DFT results

compound & symmetry & functional & result \\
\hline
Pd2Ir3La2B4 & #69 & DFT-r2SCAN & E_above_hull 99 meV/atom; E_coh 6.33 eV per atom; electronic DOS g(EF) 0.40 per eV per atom; bare linear specific-heat coefficient γb 10.3 mJ/(mol K²); density ρ 11.4 g/cm³; ΔEf with SOC -0.672 eV per atom \\
C15 LuFe2 & Fd-3m & DFT-r2SCAN & E_above_hull 5 meV/atom; E_coh 4.61 eV per atom; electronic DOS g(EF) 1.01 per eV per atom; bare linear specific-heat coefficient γb 7.17 mJ/(mol K²); density ρ 10.14 g/cm³ \\
CaAuIn & Pnma & DFT-r2SCAN & E_above_hull 0.0 meV/atom; E_coh 3.40 eV per atom; electronic DOS g(EF) 0.38 per eV per atom; bare linear specific-heat coefficient γb 2.67 mJ/(mol K²); density ρ 8.15 g/cm³; ΔEf with SOC -0.783 eV per atom \\
Ba2ScMg2Bi4 & C2/m & r2SCAN+rVV10 & E_above_hull 27 meV/atom; E_coh 3.35 eV per atom; electronic DOS g(EF) 0.16 per eV per atom; bare linear specific-heat coefficient γb 3.33 mJ/(mol K²); density ρ 6.86 g/cm³; ΔEf with SOC -0.839 eV per atom \\
PdLaSr2 & #63 & DFT-r2SCAN & E_above_hull 87 meV/atom; E_coh 3.24 eV per atom; electronic DOS g(EF) 0.79 per eV per atom; bare linear specific-heat coefficient γb 7.48 mJ/(mol K²); density ρ 4.61 g/cm³ \\
AgCu7 & #65 & DFT-r2SCAN & E_above_hull 60 meV/atom; E_coh 3.71 eV per atom; electronic DOS g(EF) 0.27 per eV per atom; bare linear specific-heat coefficient γb 5.20 mJ/(mol K²); density ρ 9.39 g/cm³ \\
InGd & #47 & DFT-r2SCAN & E_above_hull 0.0 meV/atom; E_coh 3.82 eV per atom; electronic DOS g(EF) 0.56 per eV per atom; bare linear specific-heat coefficient γb 2.64 mJ/(mol K²); density ρ 8.40 g/cm³ \\
CuLa3 & #62 & DFT-r2SCAN & E_above_hull 21 meV/atom; E_coh 3.99 eV per atom; electronic DOS g(EF) 0.89 per eV per atom; bare linear specific-heat coefficient γb 8.40 mJ/(mol K²); density ρ 6.24 g/cm³ \\
In5Hf2 & #127 & DFT-r2SCAN & E_above_hull 0.0 meV/atom; E_coh 3.78 eV per atom; electronic DOS g(EF) 0.46 per eV per atom; bare linear specific-heat coefficient γb 7.63 mJ/(mol K²); density ρ 9.50 g/cm³; ΔEf with SOC -0.255 eV per atom \\
Al5IrNiLa & #44 & DFT-r2SCAN & E_above_hull 36 meV/atom; E_coh 4.96 eV per atom; electronic DOS g(EF) 0.31 per eV per atom; bare linear specific-heat coefficient γb 5.92 mJ/(mol K²); density ρ 6.12 g/cm³; ΔEf with SOC -0.746 eV per atom \\
InZnTiZr & #99 & DFT-r2SCAN & E_above_hull 57 meV/atom; E_coh 3.85 eV per atom; electronic DOS g(EF) 0.54 per eV per atom; bare linear specific-heat coefficient γb 5.12 mJ/(mol K²); density ρ 7.06 g/cm³ \\
Pt2ZrSc2 & #127 & DFT-r2SCAN & E_above_hull 102 meV/atom; E_coh 6.03 eV per atom; electronic DOS g(EF) 0.88 per eV per atom; bare linear specific-heat coefficient γb 10.40 mJ/(mol K²); density ρ 9.62 g/cm³; ΔEf with SOC -1.003 eV per atom \\
BiAg2SrF8 & #2 & DFT-r2SCAN & E_above_hull 37 meV/atom; E_coh 3.84 eV per atom; electronic DOS g(EF) 0.52 per eV per atom; bare linear specific-heat coefficient γb 14.8 mJ/(mol K²); density ρ 6.10 g/cm³; ΔEf with SOC -2.381 eV per atom \\
InLaSr2 & #99 & DFT-r2SCAN & E_above_hull 109 meV/atom; E_coh 2.75 eV per atom; electronic DOS g(EF) 0.89 per eV per atom; bare linear specific-heat coefficient γb 8.36 mJ/(mol K²); density ρ 4.25 g/cm³ \\
Ga11InAg & #12 & DFT-r2SCAN & E_above_hull 162 meV/atom; E_coh 2.65 eV per atom; electronic DOS g(EF) 0.37 per eV per atom; bare linear specific-heat coefficient γb 11.4 mJ/(mol K²); density ρ 6.49 g/cm³ \\
PdAg2Rb3Cl9 & #164 & r2SCAN+rVV10 & E_above_hull 0.0 meV/atom; E_coh 3.07 eV per atom; electronic DOS g(EF) 0.17 per eV per atom; bare linear specific-heat coefficient γb 6.1 mJ/(mol K²); density ρ 3.93 g/cm³ \\
CoZnSn & Pnma & DFT-r2SCAN & E_above_hull 81 meV/atom; E_coh 3.11 eV per atom; electronic DOS g(EF) 0.55 per eV per atom; bare linear specific-heat coefficient γb 3.87 mJ/(mol K²); density ρ 8.04 g/cm³; ΔEf with SOC 0.043 eV per atom \\
Sc3S4 & C2/m & DFT-r2SCAN & E_above_hull 45 meV/atom; E_coh 5.59 eV per atom; electronic DOS g(EF) 0.38 per eV per atom; bare linear specific-heat coefficient γb 6.30 mJ/(mol K²); density ρ 3.04 g/cm³ \\
Fe4TaHf & #216 & DFT-r2SCAN & E_above_hull 12 meV/atom; E_coh 5.65 eV per atom; electronic DOS g(EF) 0.57 per eV per atom; bare linear specific-heat coefficient γb 8.10 mJ/(mol K²); density ρ 11.59 g/cm³; ΔEf with SOC -0.162 eV per atom \\
La4PdZn3 & P4/mmm & DFT-r2SCAN & E_above_hull 19 meV/atom; E_coh 3.47 eV per atom; electronic DOS g(EF) 0.87 per eV per atom; bare linear specific-heat coefficient γb 16.48 mJ/(mol K²); density ρ 6.84 g/cm³ \\
Ti12NiAl3 & P4/mmm & DFT-r2SCAN & E_above_hull 61 meV/atom; E_coh 4.69 eV per atom; electronic DOS g(EF) 1.02 per eV per atom; bare linear specific-heat coefficient γb 38.6 mJ/(mol K²); density ρ 4.56 g/cm³ \\
AlCoSc3 & #12 & DFT-r2SCAN & E_above_hull 87 meV/atom; E_coh 4.35 eV per atom; electronic DOS g(EF) 0.74 per eV per atom; bare linear specific-heat coefficient γb 8.65 mJ/(mol K²); density ρ 3.84 g/cm³ \\
WNb2S6 & #12 & r2SCAN+rVV10 & E_above_hull 113 meV/atom; E_coh 5.50 eV per atom; electronic DOS g(EF) 0.34 per eV per atom; bare linear specific-heat coefficient γb 7.11 mJ/(mol K²); density ρ 5.33 g/cm³; ΔEf with SOC -1.003 eV per atom \\
SnZnSr2N & #11 & r2SCAN+rVV10 & E_above_hull 30 meV/atom; E_coh 3.47 eV per atom; electronic DOS g(EF) 0.41 per eV per atom; bare linear specific-heat coefficient γb 4.90 mJ/(mol K²); density ρ 4.94 g/cm³; ΔEf with SOC -0.709 eV per atom \\
Ni6NbHf & #187 & DFT-r2SCAN & E_above_hull 17 meV/atom; E_coh 5.46 eV per atom; electronic DOS g(EF) 0.52 per eV per atom; bare linear specific-heat coefficient γb 9.76 mJ/(mol K²); density ρ 10.53 g/cm³; ΔEf with SOC -0.377 eV per atom \\
GaRuV2 & #71 & DFT-r2SCAN & E_above_hull 86 meV/atom; E_coh 4.96 eV per atom; electronic DOS g(EF) 0.88 per eV per atom; bare linear specific-heat coefficient γb 8.32 mJ/(mol K²); density ρ 8.39 g/cm³ \\
NiTlO3 & #62 & DFT-r2SCAN & E_above_hull 33 meV/atom; E_coh 3.95 eV per atom; electronic DOS g(EF) 0.12 per eV per atom; bare linear specific-heat coefficient γb 1.45 mJ/(mol K²); density ρ 9.74 g/cm³; ΔEf with SOC -0.874 eV per atom \\
BaCoIrGe2 & I-4m2 & DFT-r2SCAN & E_above_hull 40 meV/atom; E_coh 4.83 eV per atom; electronic DOS g(EF) 0.26 per eV per atom; bare linear specific-heat coefficient γb 3.05 mJ/(mol K²); density ρ 8.59 g/cm³; ΔEf with SOC -0.492 eV per atom \\
In3Pd2IrMg3 & #189 & DFT-r2SCAN & E_above_hull 57 meV/atom; E_coh 3.53 eV per atom; electronic DOS g(EF) 0.34 per eV per atom; bare linear specific-heat coefficient γb 7.29 mJ/(mol K²); density ρ 8.21 g/cm³; ΔEf with SOC -0.449 eV per atom \\
Mg13Ca & #226 & DFT-r2SCAN & E_above_hull 57 meV/atom; E_coh 1.71 eV per atom; electronic DOS g(EF) 0.28 per eV per atom; bare linear specific-heat coefficient γb 9.2 mJ/(mol K²); density ρ 1.67 g/cm³ \\
V5Ti & #65 & DFT-r2SCAN & E_above_hull 18 meV/atom; E_coh 4.66 eV per atom; electronic DOS g(EF) 1.33 per eV per atom; bare linear specific-heat coefficient γb 18.84 mJ/(mol K²); density ρ 5.85 g/cm³ \\
In5NbZr6 & #65 & DFT-r2SCAN & E_above_hull 32 meV/atom; E_coh 4.73 eV per atom; electronic DOS g(EF) 0.64 per eV per atom; bare linear specific-heat coefficient γb 18.0 mJ/(mol K²); density ρ 7.73 g/cm³ \\